Computed values

Compound  Symmetry  Case  Theory  Remark  Result  measured
Ba₂In₄Sn₃Ge  P4̄m2  -  r2SCAN meta-GGA  -  average Bader charge of Ba 1.32 e; average Bader charge of In -0.04 e; average Bader charge of Sn -0.58 e; average Bader charge of Ge -0.73 e  -
AgIrS₂  P3̄m1  -  HISS  -  C44 -2.04 GPa  -
Ca₂Ni₇GaP₃  I4̄m2  -  r2SCAN meta-GGA  -  ħω_p 3.53 eV; Fermi velocity vF (rms) 3.78 ×10⁵ m/s; interconnect figure of merit ρλ 15.4 ×10⁻¹⁶ Ω m²; smallest intraband plasma frequency 1.02 eV; largest intraband plasma frequency 4.27 eV; electrical resistivity times electron mean free path (ρ·λ) for transport along the best axis 10.6 ×10⁻¹⁶ Ω m²  -
Cd4SSe2Te  P-4m2  -  r2SCAN meta-GGA  -  wavenumber of the lowest-lying optical phonon at the Brillouin zone centre (negative if imaginary) 32.45 cm-1  -
ZrCoRuSi2  I-4m2  -  r2SCAN meta-GGA  -  minimum cobalt–silicon bond distance d_min 2.29 Å; minimum ruthenium–silicon bond distance d_min 2.29 Å; minimum zirconium–silicon bond distance d_min 2.99 Å  -
Sc₂Ir₃Al  Cmmm  -  r2SCAN meta-GGA  -  mean Bader basin volume V_Bader of Sc 9.0 Å3; mean Bader basin volume V_Bader of Ir 23.2 Å3; mean Bader basin volume V_Bader of Al 5.3 Å3  -
dithallium oxide (Tl₂O)  R3̄m  -  r²SCAN+rVV10  without LO-TO splitting  highest optical phonon frequency at Γ 408 cm-1  -
SnSSe  C2/m  -  r²SCAN+D3(BJ)  -  formation energy -0.5 eV atom⁻¹  -
La₃MgIr₂  Ibam  -  r2SCAN meta-GGA  -  unscreened Drude plasma energy 2.59 eV; minimum Drude plasma frequency over polarization directions 2.16 eV; lowest volume plasmon energy Ep 11.99 eV; plasmonic FOM (−Re ε/Im ε) at 633 nm 0.27; solar absorptance at zero transmittance 47 %; light transmittance τv of a 10 nm layer 41 %  -
NiAu2In  P4/mmm  -  DFT-LDA  -  computed band gap Eg 0.0 eV  -
Li₃AmSb₂  P3̄m1  -  r2SCAN meta-GGA  -  rms vibrational amplitude of lithium in the c direction at 298 K 0.159 Å; rms displacement of Li perpendicular to c at 298 K 0.142 Å; rms vibrational amplitude of americium in the c direction at 298 K 0.089 Å; rms displacement of Am perpendicular to c at 298 K 0.094 Å; rms vibrational amplitude of antimony in the c direction at 298 K 0.104 Å; rms displacement of Sb perpendicular to c at 298 K 0.097 Å  -
defect chalcopyrite HgAl₂Se₄  -  holes  r²SCAN with spin–orbit coupling  -  thermoelectric power (TEP) at 900 K with doping of 1e+18 per cubic centimetre 808 μV/K; thermoelectric power (TEP) at 900 K with doping of 1e+19 per cubic centimetre 610 μV/K; thermoelectric power (TEP) at 900 K with doping of 1e+20 per cubic centimetre 412 μV/K; thermoelectric power (TEP) at 900 K with doping of 1e+21 per cubic centimetre 218 μV/K  -
stannic selenide (SnSe₂)  R3̄m  two-dimensional (2D) nanosheet, 5-layer stack  r²SCAN+D3(BJ)  -  computed direct band gap 0.942 eV  SnSe2 (phase not stated): smallest direct gap = 1.97 eV (single crystal, 77 K, allowed direct transitions, n-type, optical absorption)
TlPbSeI  R3m  -  r²SCAN shifted to the HSE06 gap with spin–orbit coupling  -  static index of refraction (electronic only) 3.16; ε∞ 10.0; index of refraction n for 589 nm light 3.82; Δn (long-wavelength limit) 0.150; Δn at 589 nm 0.144; absorption threshold for vertical transitions at α = 1 μm⁻¹ 1.26 eV  -
Ca₆GeO₈  Fm3̄m  evaluated at temperature T = 300 K  r2SCAN meta-GGA  -  lattice thermal conductivity κL 8.7 W/(m K); monoisotopic lattice thermal conductivity 8.8 W/(m K); κL at 100 nm grain size 5.3 W/(m K); thermal diffusivity α (lattice only) 3.6 mm²/s; volumetric specific heat at constant volume 2.43 MJ/(m³ K); heat-capacity-weighted mean anharmonic linewidth relative to frequency (%) 1.9  -
KAgBr6  P-1  -  r²SCAN+rVV10  -  ΔE_hull 82 meV per atom; cohesive energy of the solid 2.18 eV atom⁻¹; mass density 3.91 g cm⁻³  -